Crystal & Symmetry & Functional & Remark & Total magnetic moment per formula unit [μB] \\
\hline
CdIr₃La₆ & No. 11 & r²SCAN+rVV10 & - & 0.00 \\
CoCuNi₄ & No. 123 & DFT (r2SCAN) & - & 4.37 \\
Cs₃FeNiO₄ & No. 63 & DFT (r2SCAN) & another spin order may be lower & 3.00 \\
Mn5SiC & Cmcm & DFT (r2SCAN) & - & 5.34 \\
calcite-type CCoO₃ & - & optB88-vdW & in its own antiferromagnetic order & 0.00 \\
AlC₂Ta₃ MAX phase & - & DFT (r2SCAN) & - & 0.00 \\
Ag₂Pd₅ & No. 166 & DFT (r2SCAN) & - & 0.00 \\
Zr6In4C3H2 & P3m1 & DFT (r2SCAN) & - & 0.00 \\
B₄Zr₃ & No. 71 & DFT (r2SCAN) & the magnetic order is undecided & 0.24 \\
CoCu & Pmmn & DFT-PBEsol & another spin order may be lower & 1.56 \\
Cd₃HgTe₄ & No. 215 & r²SCAN+rVV10 & - & 0.00 \\
BrGdO & No. 129 & DFT-PBEsol & other calculations of this phase find no net moment & 7.00 \\
BCa₂N & No. 12 & DFT (r2SCAN) & - & 0.00 \\
LiMnN & No. 131 & DFT (r2SCAN) & - & 0.00 \\
H₆MgV₂ & No. 139 & hybrid DFT (HSE06) & - & 0.00 \\
Nb₄Se₆Te₂Ti & No. 194 & DFT-PBEsol & the magnetic order is undecided & 0.00 \\